Computed values

Within r2SCAN meta-GGA, CsO$_6$Po$_2$ in Fd$\bar{3}$m, No. 227 (remark: metallic, and in good metals electrons carry most of the heat) is found to have a Pugh ratio (K/G) of 1.54, a longitudinal sound velocity v$_L$ of 5.04 km/s, a transverse speed of sound of 2.97 km/s, an average elastic wave velocity v$_m$ of 3.29 km/s, a Θ$_D$ of 373 K and a κ$_{ph}$,min of 0.89 W/mK.
AuNa$_2$O$_2$Rb in Pnnm, No. 58 was studied in r2SCAN meta-GGA, where its modulus of elasticity in shear equals 19.1 GPa, its Young's modulus equals 48.5 GPa, its Poisson's ratio (μ) equals 0.27, its theoretical density equals 5.31 g cm⁻³, its bulk modulus (K) equals 32.4 GPa and its A$_U$ equals 1.6.
Within r2SCAN+rVV10, β-cuprous aluminum tetrachloride is found to have a Cu-site V$_{zz}$ of 1.36 ×10²¹ V/m², a η of the EFG at Cu of 0.87, a Cu NQCC (absolute value) of 7.25 MHz, a position of the highest-frequency peak in the copper NQR spectrum of 4.06 MHz, an Al-site V$_{zz}$ of 0.15 ×10²¹ V/m² and a η of the EFG at Al of 0.98.
Within DFT-LDA, Al$_2$GeS in I$\bar{4}$2d, No. 122 is found to have a hole conductivity effective mass (directional harmonic mean) of 0.534 m_e, a Voigt–Reuss–Hill shear modulus of 35.91 GPa, a modulus of elasticity (Hill average) of 91.71 GPa, a C$_{11}$ of 96.93 GPa and a C$_{12}$ of 56.79 GPa.